DFT results

## rock salt SrO
r2SCAN results
average LO phonon energy: 58 meV

## chromium zirconium oxide (Cr2ZrO8) in Pmn21, No. 31
r2SCAN results
average LO phonon energy: 66 meV

## Zn4Se3S in P-43m, No. 215
r2SCAN results
average LO phonon energy: 34 meV

## strontium phosphide (SrP2) in P21/c, No. 14
r2SCAN results
average LO phonon energy: 22 meV